1. Cd2SnCl8 [I-42m]: r²SCAN+rVV10 shifted to the HSE06 gap refractive index at 589 nm (across c) 1.78, refractive index at 589 nm (along c) 1.79
2. Ba3MoO6 [P2_1/c]: r²SCAN mean Bader charge (Ba) 1.58 e, mean Bader charge (Mo) 2.88 e, mean Bader charge (O) -1.27 e
3. Mn3SnC [Pm-3m]: r²SCAN electrons per atom (filled shells, Mn 3d) 5.6, band centre from the Fermi level (filled shells, Mn 3d) -2.85 eV, electrons per atom (filled shells, Sn 5s) 1.5, band centre from the Fermi level (filled shells, Sn 5s) -8.43 eV, electrons per atom (filled shells, Sn 5p) 3.2, band centre from the Fermi level (filled shells, Sn 5p) -3.71 eV
4. Sr2ZnTaO6 [C2/m]: HSE06 sizes of the largest moments within atomic spheres (O) 0.18 μB, sizes of the largest moments within atomic spheres (Zn) 0.12 μB
5. K2Au2Se3 [C2/c]: r²SCAN+rVV10 volume 28.9 Å³ per atom
6. BeSnAsP [Cc]: r²SCAN density 4.61 g/cm³, energy above competing phases 5 meV/atom, cohesive energy 3.60 eV/atom
7. tetragonal copper gallium telluride (103)/tetragonal silver indium sulfide (103) stack: r²SCAN+rVV10 with dielectric-dependent hybrid r²SCAN band edges (remark: not checked against measurements) valence offset (film less substrate) 1.26 eV, conduction offset (film less substrate) 0.64 eV
8. Sr4CrMoO8 [C2/m]: r²SCAN+U mean phonon frequency (Sr) 139 cm-1, mean phonon frequency (Cr) 325 cm-1, mean phonon frequency (Mo) 275 cm-1, mean phonon frequency (O) 391 cm-1
9. SbB3N4 [Cm]: r²SCAN lattice constant a 9.386 Å, lattice constant b 2.637 Å, lattice constant c 6.996 Å, density 4.395 g/cm³, mean distance to the nearest neighbour 1.550 Å, β of the conventional cell 113.4 °
10. Mo15Co [Pm-3m], neutral Co-on-Mo antisite defect (site 1 of 4), 32-atom cell, Mo-rich growth conditions: r²SCAN (remark: doubtful) formation energy -0.51 eV
11. NaCoIO6 [P312]: HSE06 sizes of the largest moments within atomic spheres (Co) 0.89 μB
12. Bi2ZnO4 [C2/m]: r²SCAN+rVV10 layer thickness between outermost nuclei 3.56 Å, layer spacing in the crystal 6.03 Å, shortest contact between layers 2.89 Å
13. Li4Sn3Se8 [R-3m]: r²SCAN shifted to the HSE06 gap refractive index at 589 nm (across c) 3.01, refractive index at 589 nm (along c) 2.83
14. Zr2ZnGa2 [Fdd2]: r²SCAN elastic constant (C11) 235 GPa, elastic constant (C12) 71.5 GPa, elastic constant (C13) 54.0 GPa, elastic constant (C22) 211 GPa, elastic constant (C23) 81.7 GPa, elastic constant (C33) 228 GPa
15. Ba2MgAs2 [Ibam]: r²SCAN+rVV10 energy above hull 0.0 meV/atom, cohesive energy 3.75 eV/atom, density 4.70 g/cm³
16. bixbyite scandium oxide, complex of a Si substitutional on Sc and a N substitutional on O: r²SCAN binding energy (positive if they attract) (N_O(-1) + Si_Sc(-1) → N_O–Si_Sc(-2)) 0.48 eV